First-principles data

Within r²SCAN with HSE06 band edges, cubic calcium scandate in Fd-3m is found to have a p-type doping limit above the VBM of 1.96 eV and an E_C − E_F at the n-type dopability limit of 0.07 eV.
TlPt2Se3 in P-3m1 was studied in r²SCAN with HSE06 band edges, where its p-type doping limit above the VBM equals -0.67 eV and its E_C − E_F at the n-type dopability limit equals -0.19 eV.
Within r²SCAN+rVV10 with HSE06 band edges, orthorhombic SiP2 in Pbam is found to have a p-type doping limit above the VBM of 0.18 eV and an E_C − E_F at the n-type dopability limit of -0.66 eV.
Within r²SCAN with HSE06 band edges, tetragonal Ca₄AsPO in I4mm is found to have a p-type doping limit above the VBM of -0.15 eV and an E_C − E_F at the n-type dopability limit of -0.28 eV.
Within r²SCAN+rVV10 with HSE06 band edges, hexagonal ordered W₀.₅Mo₀.₅S₂ in P-6m2 (remark: only lower bounds) is found to have a p-type doping limit above the VBM of -1.69 eV and an E_C − E_F at the n-type dopability limit of -1.20 eV.
Within r²SCAN with HSE06 band edges, tetragonal BaPt₂S₃ in P4₁2₁2 is found to have a p-type doping limit above the VBM of -0.57 eV and an E_C − E_F at the n-type dopability limit of 0.32 eV.
monoclinic Ba₂BiSbO₆ was studied in r²SCAN with HSE06 band edges, where its p-type doping limit above the VBM equals 0.18 eV and its E_C − E_F at the n-type dopability limit equals 0.87 eV.
Within r²SCAN with HSE06 band edges, zinc-blende AlP in F-43m is found to have a p-type doping limit above the VBM of -0.06 eV and an E_C − E_F at the n-type dopability limit of -1.05 eV.